Task: estimate the r²SCAN result for MgHf2Zr2 in C2/c.
Answer: electric field gradient (EFG) Vzz at magnesium nuclei 1.25 ×10²¹ V/m², EFG asymmetry parameter η at the Mg site 0.19, absolute value of eQV_zz/h at the magnesium nucleus 6.04 MHz, highest-frequency Mg NQR line 1.80 MHz, electric field gradient (EFG) Vzz at hafnium nuclei -9.92 ×10²¹ V/m² and EFG asymmetry parameter η at the Hf site 0.99

Task: estimate the r²SCAN+rVV10 result for Ba3NbAs3O in Pnma, #62.
Answer: average on-site force constant of Ba 71 N/m, average on-site force constant of Nb 381 N/m, average on-site force constant of As 106 N/m and average on-site force constant of O 176 N/m

Task: estimate the r²SCAN result for Ca2Ir3CuSi4 in P-4m2, #115.
Answer: electric field gradient (EFG) Vzz at calcium nuclei 1.71 ×10²¹ V/m², EFG asymmetry parameter η at the Ca site 0.36, absolute value of eQV_zz/h at the calcium nucleus 1.69 MHz, highest-frequency Ca NQR line 0.357 MHz, electric field gradient (EFG) Vzz at copper nuclei 3.84 ×10²¹ V/m² and EFG asymmetry parameter η at the Cu site 0.00

Q: What does r²SCAN give for Bi(TeO3)F in Pca21?
A: The second-order elastic constant C11 is 96.3 GPa, the second-order elastic constant C12 is 39.2 GPa, the second-order elastic constant C13 is 38.9 GPa, the second-order elastic constant C22 is 125 GPa, the second-order elastic constant C23 is 24.9 GPa and the second-order elastic constant C33 is 113 GPa.

Task: estimate the PBEsol result for Ba2GaO3Cl in P4/nmm, #129.
Answer: calculated smallest valence-to-conduction band gap at the same k-point 2.247 eV

As measured, Mg2Ge (Fm-3m) has a formation enthalpy of -115 kJ/mol (298 K, derived from thermodynamic data).
Q: What does r²SCAN+D4 give for antifluorite dimagnesium germanide in Fm-3m, #225?
A: The formation energy per atom is -0.37 eV atom⁻¹.

Task: estimate the r²SCAN+rVV10 result for Rb3Tb2TmTe6 in C2/m, #12 (remark: 4f levels left out).
Answer: distance to the convex hull 0.0 meV/atom and density 5.72 g/cm^3

Task: estimate the r²SCAN+rVV10 result for the I41/amd Sn(100)/Pm-3m TmIn3(111) interface.
Answer: work of interfacial separation 1.22 J m-2, d_min (film–substrate) 3.22 angstrom and contact potential difference -0.0365 eV

Task: estimate the HSE06 result for MnWSe4 in P2/c, #13.
Answer: maximum spin magnetic moment on a single atom 3.607 Bohr magnetons

Q: What does r²SCAN give for the 151Eu nuclear gamma resonance (NGR) spectrum of Eu4Ir in I41/amd, #141?
A: The Eu Mössbauer isomer shift with respect to EuF3 is -4.6 mm/s, the quadrupolar coupling constant at the Eu nucleus is -7.51 mm/s, the electric field gradient (EFG) Vzz at europium nuclei is -5.98 ×10²¹ V/m² and the EFG asymmetry parameter η at the Eu site is 0.80.

Q: What does HSE06 give for potassium metagermanate (K2GeO3) in Cmc21, #36?
A: The calculated electronic band gap is 4.92 eV.

Q: What does r²SCAN+U give for Cr2P5O16 in P2/c?
A: The electric field gradient (EFG) Vzz at chromium nuclei is -3.17 ×10²¹ V/m², the EFG asymmetry parameter η at the Cr site is 0.68, the absolute value of eQV_zz/h at the chromium nucleus is 11.5 MHz and the highest-frequency Cr NQR line is 6.18 MHz.

Q: What does r²SCAN give for YPd5Ge in P4/mmm, #123 (remark: metallic, and in good metals electrons carry most of the heat)?
A: The carrier thermal conductivity at 300 K according to the Wiedemann–Franz law is 120 W m-1 K-1, the B/G ratio is 2.58, the speed of sound (longitudinal) is 4.77 km/s, the shear wave velocity is 2.41 km/s, the average sound speed v_avg is 2.70 km/s, the T_Debye is 314 K and the minimum lattice thermal conductivity is 0.81 W m-1 K-1.

Q: What does r²SCAN give for Eu3Ga2 in C2/c, #15?
A: The average Bader volume per Eu atom is 24.7 Å3 and the average Bader volume per Ga atom is 34.1 Å3.

Q: What does r²SCAN give for a (20-21) slab of YbCo2Al9 in P6/mmm, #191 (non-spin-polarized)?
A: The surface energy is 1.34 J m-2.

Q: What does r²SCAN+rVV10 with HSE06 band edges give for Sr_Ag in BaLaAgSe2S in Cmcm, #63 (at the chemical potential limit most favorable to the defect)?
A: The formation energy (EF = Eg/2) is 2.71 eV.

Task: estimate the r²SCAN with HSE06 band edges result for F on O's site in Li2O2 in P-62m (site 4h at 1/3 2/3 0.19, in equilibrium with the phases into which the crystal would decompose) (remark: further charges may be stable).
Answer: formation energy (EF = Eg/2) 0.09 eV

Q: What does GW (G0W0 from r²SCAN) give for Sr3GaN3 in P63/m, #176?
A: The calculated electronic band gap is 1.43 eV.

Q: What does r²SCAN with spin–orbit coupling give for p-type transport in Ca2ZnO3 in Immm, #71?
A: The absolute Seebeck coefficient S(T = 300 K) at doping level N = 1e+18 cm⁻³ is 777 μV K⁻¹, the absolute Seebeck coefficient S(T = 300 K) at doping level N = 1e+19 cm⁻³ is 579 μV K⁻¹, the absolute Seebeck coefficient S(T = 300 K) at doping level N = 1e+20 cm⁻³ is 382 μV K⁻¹ and the absolute Seebeck coefficient S(T = 300 K) at doping level N = 1e+21 cm⁻³ is 193 μV K⁻¹.

Q: What does HSE06 with spin–orbit coupling give for conduction-band electrons in CaZn2F6 in C2/m, #12?
A: The (PF/τ)_max (300 K) is 3.1 ×10¹⁰ W/(m K² s), the (PF/τ)_max (600 K) is 8.7 ×10¹⁰ W/(m K² s) and the (PF/τ)_max (900 K) is 16 ×10¹⁰ W/(m K² s).

Task: estimate the GAM result for zinc-blende InSb in F-43m (+3.6% uniaxial strain along [110]).
Answer: frequency of the lowest Γ-point optical mode (negative values denote imaginary frequencies) 144.7 1/cm

Task: estimate the r²SCAN+U result for Sr3Nb2MoO9 in P-3m1, #164.
Answer: V/N 13.2 A^3/atom

Q: What does r²SCAN give for GeNbO4 in P-1, #2?
A: The formation energy per atom is -2.33 eV atom⁻¹.

Q: What does r²SCAN+rVV10 with HSE06 band edges give for Ba vacancy in Ba2YAlSe5 in P-1 (site 2i at 0.13 0.48 0.29) (remark: further charges may be stable)?
A: The PL band width W(300 K) for electron capture by the -1 state is 0.41 eV.